| formula | space group | method | result |
|---|---|---|---|
| La5Pd6In11 | Cmmm | r2SCAN meta-GGA | NN Pd–In separation 2.69 Å; NN La–Pd separation 2.94 Å; NN La–In separation 3.33 Å |
| SrPb₂USe₆ | R3, #146 | r2SCAN+rVV10 | NN U–Se separation 2.68 Å; NN Pb–Se separation 2.97 Å; NN Sr–Se separation 3.02 Å |
| NbV₆Ru₅ | Cmmm, #65 | r2SCAN meta-GGA | NN V–Ru separation 2.59 Å; NN Nb–V separation 2.60 Å |
| Au₃AlBi₂ | Pm, #6 | r2SCAN meta-GGA | NN Au–Al separation 2.53 Å; NN Au–Bi separation 2.94 Å |
| ordered VW₀.₅Mo₀.₅ | F-43m, #216 | r2SCAN meta-GGA | NN V–Mo separation 2.66 Å; nearest-neighbour V–V distance 2.66 Å; NN V–W separation 2.66 Å |
| LuIrGe | Pnma, #62 | r2SCAN meta-GGA | NN Ir–Ge separation 2.52 Å; NN Lu–Ge separation 2.90 Å |
| Sc₂US₄ | Cmcm, #63 | r2SCAN meta-GGA | NN Sc–S separation 2.55 Å; NN U–S separation 2.80 Å |
| ScInSnBr₆ | P312, #149 | r2SCAN+rVV10 | NN Sc–Br separation 2.66 Å; NN Sn–Br separation 2.95 Å; NN In–Br separation 3.22 Å |
| La3ZnN | Pm-3m | r2SCAN+rVV10 | NN La–N separation 2.53 Å; NN La–Zn separation 3.58 Å |
| CdZnNi₂F₈ | Cmmm, #65 | r2SCAN+U | NN Ni–F separation 1.99 Å; NN Zn–F separation 2.02 Å; NN Cd–F separation 2.19 Å |
| CuOsF₆ | R-3, #148 | r2SCAN meta-GGA | NN Os–F separation 1.92 Å; NN Cu–F separation 2.07 Å |
| ordered PtIn₀.₅Ga₀.₅ | Pmmn, #59 | r2SCAN meta-GGA | NN Pt–Ga separation 2.54 Å; NN Pt–In separation 2.77 Å |
| ScMgSi | Pnma, #62 | r2SCAN meta-GGA | NN Mg–Si separation 2.66 Å; NN Sc–Si separation 2.82 Å |
| Tb₂RhSi₃ | P6₃/mmc, #194 | r2SCAN meta-GGA | NN Rh–Si separation 2.36 Å; NN Tb–Rh separation 3.02 Å; NN Tb–Si separation 3.04 Å |
| Sc₄Cr₂In₃C₃ | C2/c, #15 | r2SCAN meta-GGA | NN Cr–C separation 2.06 Å; NN Sc–C separation 2.24 Å; nearest-neighbour In–In distance 2.97 Å |
| MgTi₂NiPt₂Zn₂ | P-4m2, #115 | r2SCAN meta-GGA | NN Ti–Ni separation 2.60 Å; NN Ti–Pt separation 2.60 Å; NN Ni–Zn separation 2.64 Å; NN Pt–Zn separation 2.64 Å; NN Mg–Zn separation 2.69 Å |
| BaIn₂Se₄ | I422, #97 | r2SCAN+rVV10 | NN In–Se separation 2.61 Å; NN Ba–Se separation 3.41 Å |
| LiMgScBr₆ | P-31c, #163 | r2SCAN+rVV10 | NN Sc–Br separation 2.65 Å; NN Mg–Br separation 2.66 Å; NN Li–Br separation 2.78 Å |
| YTe₂ | Immm, #71 | r2SCAN+rVV10 | nearest-neighbour Te–Te distance 2.99 Å; NN Y–Te separation 3.04 Å |
| Hf₂ZrAuN | P4/mmm, #123 | r2SCAN meta-GGA | NN Hf–N separation 2.19 Å; NN Zr–N separation 2.22 Å; NN Zr–Au separation 3.10 Å |
| Pd₃Ga₂S₂ | R-3m, #166 | r2SCAN meta-GGA | NN Pd–S separation 2.32 Å; NN Ga–S separation 2.65 Å; NN Pd–Ga separation 2.70 Å |
| NaLaSe2 | R-3m | r2SCAN+rVV10 | NN La–Se separation 3.01 Å; NN Na–Se separation 3.07 Å |
| TbPaGe₂O₈ | I-4m2, #119 | r2SCAN meta-GGA | NN Ge–O separation 1.75 Å; NN Pa–O separation 2.24 Å; NN Tb–O separation 2.28 Å |
| Li₂SnP₂O₇ | P-1, #2 | r2SCAN meta-GGA | NN P–O separation 1.50 Å; NN Li–O separation 1.92 Å; NN Sn–O separation 2.24 Å |